compound	space group	method	result
monoclinic Ir4Ni2Fe3	C2/m, monoclinic	r2SCAN meta-GGA	resistivity × MFP, worst axis 28.2 ×10⁻¹⁶ Ω m²
Sc3Pt3CuGe2	P-62m	r2SCAN meta-GGA	resistivity × MFP, worst axis 33.7 ×10⁻¹⁶ Ω m²
Rh4Ir2Pd	R-3m	r2SCAN meta-GGA	resistivity × MFP, worst axis 7.09 ×10⁻¹⁶ Ω m²
tetragonal Al2PdNi3Ti2	P-4m2, tetragonal	r2SCAN meta-GGA	resistivity × MFP, worst axis 10.3 ×10⁻¹⁶ Ω m²
Ca2Ag5Zn2	P4/mmm	r2SCAN meta-GGA	resistivity × MFP, worst axis 18.4 ×10⁻¹⁶ Ω m²
monoclinic ZnCu3Hf	P21/m, monoclinic	r2SCAN meta-GGA	resistivity × MFP, worst axis 26.7 ×10⁻¹⁶ Ω m²
NbNiSn	P63/mmc	r2SCAN meta-GGA	resistivity × MFP, worst axis 24.4 ×10⁻¹⁶ Ω m²
hexagonal ordered Mg0.5Zn0.5Ag3	P-6m2, hexagonal	r2SCAN meta-GGA	resistivity × MFP, worst axis 13.1 ×10⁻¹⁶ Ω m²
monoclinic Ir2RhB2	P21/m, monoclinic	r2SCAN meta-GGA	resistivity × MFP, worst axis 13.4 ×10⁻¹⁶ Ω m²
kappa-phase Re4Zr9B	-	r2SCAN meta-GGA	resistivity × MFP, worst axis 42.4 ×10⁻¹⁶ Ω m²
LaFe2GeSi	I4mm	r2SCAN meta-GGA	resistivity × MFP, worst axis 22.3 ×10⁻¹⁶ Ω m²; degree of spin polarization of the current 73 %
orthorhombic Sn2Ca7GeN2	Cmmm, orthorhombic	r2SCAN meta-GGA	resistivity × MFP, worst axis 544 ×10⁻¹⁶ Ω m²
Nb6WAl	Amm2	r2SCAN meta-GGA	resistivity × MFP, worst axis 20.2 ×10⁻¹⁶ Ω m²
tetragonal In3PtZr12	P4/mmm, tetragonal	r2SCAN meta-GGA	resistivity × MFP, worst axis 25.9 ×10⁻¹⁶ Ω m²
monoclinic Ga2Zn6Mn	C2/m, monoclinic	r2SCAN meta-GGA	resistivity × MFP, worst axis 18.0 ×10⁻¹⁶ Ω m²
triclinic PdNiTe2	P-1, triclinic	r2SCAN meta-GGA	resistivity × MFP, worst axis 31.0 ×10⁻¹⁶ Ω m²
tetragonal RhFeLaSi2	I-4m2, tetragonal	r2SCAN meta-GGA	resistivity × MFP, worst axis 26.7 ×10⁻¹⁶ Ω m²
tetragonal PdCoSc2	P4/mmm, tetragonal	r2SCAN meta-GGA	resistivity × MFP, worst axis 15.3 ×10⁻¹⁶ Ω m²; degree of spin polarization of the current 40 %
orthorhombic Nb3HfB4	Pmm2, orthorhombic	r2SCAN meta-GGA	resistivity × MFP, worst axis 28.2 ×10⁻¹⁶ Ω m²
orthorhombic GaIrSr3	Pmmn, orthorhombic	r2SCAN meta-GGA	resistivity × MFP, worst axis 71.7 ×10⁻¹⁶ Ω m²
HfTi5Ga6	Immm	r2SCAN meta-GGA	resistivity × MFP, worst axis 12.8 ×10⁻¹⁶ Ω m²
trigonal Sn2V3NbC2	P3m1, trigonal	r2SCAN meta-GGA	resistivity × MFP, worst axis 42.0 ×10⁻¹⁶ Ω m²
Ti2AuN	Cmcm	r2SCAN meta-GGA	resistivity × MFP, worst axis 31.4 ×10⁻¹⁶ Ω m²
orthorhombic Bi2PtBa	Cmcm, orthorhombic	r2SCAN+rVV10	resistivity × MFP, worst axis 59.4 ×10⁻¹⁶ Ω m²
rhombohedral SnIn6	R-3, rhombohedral	r2SCAN meta-GGA	resistivity × MFP, worst axis 9.83 ×10⁻¹⁶ Ω m²
tetragonal Ag3Mg5	I4/mmm, tetragonal	r2SCAN meta-GGA	resistivity × MFP, worst axis 13.3 ×10⁻¹⁶ Ω m²
trigonal AuPd6La2	P-3m1, trigonal	r2SCAN meta-GGA	resistivity × MFP, worst axis 47.9 ×10⁻¹⁶ Ω m²
MgZrPt	Pnma	r2SCAN meta-GGA	resistivity × MFP, worst axis 22.0 ×10⁻¹⁶ Ω m²
tetragonal Pd6MgSb	P4/mmm, tetragonal	r2SCAN meta-GGA	resistivity × MFP, worst axis 17.0 ×10⁻¹⁶ Ω m²
rhombohedral Al3Pd4	R-3, rhombohedral	r2SCAN meta-GGA	resistivity × MFP, worst axis 11.5 ×10⁻¹⁶ Ω m²
tetragonal Pd5Ba2P	I4mm, tetragonal	r2SCAN meta-GGA	resistivity × MFP, worst axis 203 ×10⁻¹⁶ Ω m²
Ca8Ir2Sn	C2	r2SCAN meta-GGA	resistivity × MFP, worst axis 62.5 ×10⁻¹⁶ Ω m²